Simulation summary

Al1 Ba2 In1 O5 (space group P6_3/mmc) / r²SCAN / hole effective mass in the ab plane 2.4 m0
Rb3Re2OBr10 (space group I4/mmm) / r2SCAN+rVV10 / hole effective mass in the ab plane 13 m0 / c-axis hole mass m_h,c 6.8 m0